Formula	Symmetry	System	Theory	Remark	Result	lab value
Ir3TiSc2	P2/m	-	PBEsol+DMFT	-	Sommerfeld parameter γ 5.706 mJ/(mol K²)	-
In2SrO4	Fd-3m	-	DFT (r2SCAN)	-	vibrational entropy S_vib at T = 50 K 12.6 J/(mol K); vibrational entropy S_vib at T = 100 K 44.1 J/(mol K); vibrational entropy S_vib at T = 200 K 107.8 J/(mol K); vibrational entropy S_vib at T = 298 K 161.0 J/(mol K); vibrational entropy S_vib at T = 600 K 270.2 J/(mol K); vibrational entropy S_vib at T = 1000 K 357.0 J/(mol K)	-
IrRu3V4	Pmmm	-	DFT (r2SCAN)	-	hull distance 76 meV atom⁻¹; cohesion energy 5.92 eV per atom; DOS at the Fermi level 1.08 per eV per atom; unrenormalized Sommerfeld coefficient γ_0 20.40 mJ/(mol K²); density 10.66 g/cm³; formation energy E_f calculated with spin–orbit coupling (SOC) -0.328 eV per atom	-
melt-quenched amorphous 89.5TiO2-5.3Bi2O3-5.3WO3 (mol%)	-	-	r2SCAN+rVV10	a learned potential made the glass	S_vib(300 K) 2.16 k_B per atom; ZPE 72.7 meV atom⁻¹	-
GaMgTm	P-62m	-	DFT (r2SCAN)	-	hull distance 0.0 meV atom⁻¹; DOS at the Fermi level 0.11 per eV per atom; unrenormalized Sommerfeld coefficient γ_0 0.75 mJ/(mol K²); density 6.74 g/cm³	-
SrMoPO2	P4/mmm	-	PBEsol+DMFT	-	Sommerfeld parameter γ 4.780 mJ/(mol K²)	-
Sc5Si3	P63/mcm	-	DFT (r2SCAN)	-	vibrational entropy S_vib at T = 50 K 9.6 J/(mol K); vibrational entropy S_vib at T = 100 K 50.4 J/(mol K); vibrational entropy S_vib at T = 200 K 141.6 J/(mol K); vibrational entropy S_vib at T = 298 K 210.4 J/(mol K); vibrational entropy S_vib at T = 600 K 342.4 J/(mol K); vibrational entropy S_vib at T = 1000 K 442.4 J/(mol K)	-
SnGaTi6	Pm-3	-	DFT (r2SCAN)	-	hull distance 26 meV atom⁻¹; cohesion energy 4.59 eV per atom; DOS at the Fermi level 0.87 per eV per atom; unrenormalized Sommerfeld coefficient γ_0 16.32 mJ/(mol K²); density 5.65 g/cm³; formation energy E_f calculated with spin–orbit coupling (SOC) -0.319 eV per atom	-
Zn3HgRb2F12	P2_1/m	-	DFT (r2SCAN)	-	hull distance 10 meV atom⁻¹; cohesion energy 3.23 eV per atom; DOS at the Fermi level 0.29 per eV per atom; unrenormalized Sommerfeld coefficient γ_0 12.4 mJ/(mol K²); density 4.89 g/cm³; formation energy E_f calculated with spin–orbit coupling (SOC) -2.292 eV per atom	-
Pt2Ca2Sr3	C2/c	-	DFT (r2SCAN)	-	hull distance 12 meV atom⁻¹; cohesion energy 3.66 eV per atom; DOS at the Fermi level 0.52 per eV per atom; unrenormalized Sommerfeld coefficient γ_0 8.47 mJ/(mol K²); density 5.27 g/cm³; formation energy E_f calculated with spin–orbit coupling (SOC) -0.636 eV per atom	-
Al4Ag3	C2/m	-	DFT (r2SCAN)	-	hull distance 25 meV atom⁻¹; cohesion energy 3.29 eV per atom; DOS at the Fermi level 0.28 per eV per atom; unrenormalized Sommerfeld coefficient γ_0 4.69 mJ/(mol K²); density 6.24 g/cm³	-
IrLu6O12	R-3	-	DFT (r2SCAN)	-	vibrational entropy S_vib at T = 50 K 36 J/(mol K); vibrational entropy S_vib at T = 100 K 118 J/(mol K); vibrational entropy S_vib at T = 200 K 281 J/(mol K); vibrational entropy S_vib at T = 298 K 418 J/(mol K); vibrational entropy S_vib at T = 600 K 707 J/(mol K); vibrational entropy S_vib at T = 1000 K 940 J/(mol K)	-
Zn23La6Ge	Fm-3m	-	DFT (r2SCAN)	-	hull distance 60 meV atom⁻¹; cohesion energy 2.39 eV per atom; DOS at the Fermi level 0.37 per eV per atom; unrenormalized Sommerfeld coefficient γ_0 26.4 mJ/(mol K²); density 7.01 g/cm³	-
Pd2Mg4Y	P4_2/mnm	-	DFT (r2SCAN)	-	hull distance 46 meV atom⁻¹; cohesion energy 3.23 eV per atom; DOS at the Fermi level 0.50 per eV per atom; unrenormalized Sommerfeld coefficient γ_0 8.19 mJ/(mol K²); density 4.64 g/cm³	-
IrSb2	Pa-3	-	r2SCAN, harmonic, at constant volume	-	lattice specific heat at 298 K in the harmonic approximation (r2SCAN) 72.3 J/(mol K)	-
PtCoSe4	P2/m	-	PBEsol+DMFT	-	Sommerfeld parameter γ 4.326 mJ/(mol K²)	-
Ni4Co3Hf2	C2/m	-0.8% biaxial strain in the (010) plane	PBEsol+DMFT	-	Sommerfeld parameter γ 50.967 mJ/(mol K²)	-
Fe6YSi6	P6/mmm	-	DFT (r2SCAN)	-	hull distance 41 meV atom⁻¹; cohesion energy 4.98 eV per atom; DOS at the Fermi level 0.34 per eV per atom; unrenormalized Sommerfeld coefficient γ_0 10.5 mJ/(mol K²); density 5.83 g/cm³	-
ZrScY2	P4mm	-	DFT (r2SCAN)	-	hull distance 124 meV atom⁻¹; cohesion energy 4.37 eV per atom; DOS at the Fermi level 1.30 per eV per atom; unrenormalized Sommerfeld coefficient γ_0 12.24 mJ/(mol K²); density 4.60 g/cm³	-
Ni2Y2O5	Pmc2_1	-	PET-OMat, harmonic, at constant volume, on a structure that the potential relaxed and DFT didn't	-	harmonic heat capacity at 298 K by a learned potential 186.3 J/(mol K)	-
BeZn3S4	I-42m	-	r2SCAN, harmonic	-	high-to-low edge ratio of the lowest-lying vibrational band gap at the r2SCAN level (1 if no gap opens) 1.25; vibrational zero-point energy at the r²SCAN level 48.0 meV atom⁻¹; vibrational contribution to the entropy at 298 K using the r²SCAN functional 204.0 J/(mol K)	-
Pd3CuAl4	P4/mmm	-	DFT (r2SCAN)	-	hull distance 27 meV atom⁻¹; cohesion energy 4.55 eV per atom; DOS at the Fermi level 0.26 per eV per atom; unrenormalized Sommerfeld coefficient γ_0 4.96 mJ/(mol K²); density 7.33 g/cm³	-
Mg(HSeO3)2·4H2O	C2/c	-	r2SCAN+rVV10	-	vibrational entropy S_vib at T = 50 K 34 J/(mol K); vibrational entropy S_vib at T = 100 K 101 J/(mol K); vibrational entropy S_vib at T = 200 K 225 J/(mol K); vibrational entropy S_vib at T = 298 K 334 J/(mol K); vibrational entropy S_vib at T = 600 K 584 J/(mol K); vibrational entropy S_vib at T = 1000 K 810 J/(mol K)	-
SnSiO3	P2/c	-	DFT (r2SCAN)	-	vibrational entropy S_vib at T = 50 K 11.0 J/(mol K); vibrational entropy S_vib at T = 100 K 31.5 J/(mol K); vibrational entropy S_vib at T = 200 K 69.5 J/(mol K); vibrational entropy S_vib at T = 298 K 101.0 J/(mol K); vibrational entropy S_vib at T = 600 K 171.0 J/(mol K); vibrational entropy S_vib at T = 1000 K 229.5 J/(mol K)	-
Ru7Lu4Ge6	Im-3m	-	DFT (r2SCAN)	-	hull distance 3 meV atom⁻¹; cohesion energy 5.63 eV per atom; DOS at the Fermi level 0.67 per eV per atom; unrenormalized Sommerfeld coefficient γ_0 26.7 mJ/(mol K²); density 10.95 g/cm³	-
Ga2Mg6Ca	P4/mmm	-	DFT (r2SCAN)	-	hull distance 8 meV atom⁻¹; cohesion energy 2.20 eV per atom; DOS at the Fermi level 0.33 per eV per atom; unrenormalized Sommerfeld coefficient γ_0 6.93 mJ/(mol K²); density 2.65 g/cm³	-
CdI2-type TiCl2	P-3m1	-	harmonic phonons (r2SCAN+rVV10, with PBEsol+U's Born charges)	-	largest imaginary phonon frequency (r2SCAN, given as negative, 0 if none) 0 1/cm; upper limit of the r2SCAN phonon spectrum 349 1/cm; r²SCAN mean phonon frequency 197 1/cm; high-to-low edge ratio of the lowest-lying vibrational band gap at the r2SCAN level (1 if no gap opens) 1.39; vibrational zero-point energy at the r²SCAN level 36.6 meV atom⁻¹; vibrational contribution to the entropy at 298 K using the r²SCAN functional 91.5 J/(mol K)	standard entropy 87.4 J/(mol K) (298.15 K)
RhFe4Cr	F-43m	-	PBEsol+DMFT	-	Sommerfeld parameter γ 128.10 mJ/(mol K²)	-
melt-quenched amorphous 43.9Al2O3-44.6MgO-11.5SiO2 (mol%)	-	-	r2SCAN+rVV10	a learned potential made the glass	S_vib(300 K) 1.68 k_B per atom; ZPE 87.8 meV atom⁻¹	-
Al2Ba3	Cmmm	-	DFT (r2SCAN)	-	hull distance 60 meV atom⁻¹; cohesion energy 2.81 eV per atom; DOS at the Fermi level 0.80 per eV per atom; unrenormalized Sommerfeld coefficient γ_0 9.35 mJ/(mol K²); density 3.55 g/cm³	-
PtCs2O2	I4/mmm	-	r2SCAN+rVV10	-	vibrational entropy S_vib at T = 50 K 47.0 J/(mol K); vibrational entropy S_vib at T = 100 K 100.0 J/(mol K); vibrational entropy S_vib at T = 200 K 167.5 J/(mol K); vibrational entropy S_vib at T = 298 K 210.5 J/(mol K); vibrational entropy S_vib at T = 600 K 291.5 J/(mol K); vibrational entropy S_vib at T = 1000 K 354.0 J/(mol K)	-
Sc2MgAg	P4/mmm	-	DFT (r2SCAN)	-	hull distance 19 meV atom⁻¹; cohesion energy 3.30 eV per atom; DOS at the Fermi level 0.42 per eV per atom; unrenormalized Sommerfeld coefficient γ_0 3.96 mJ/(mol K²); density 4.36 g/cm³	-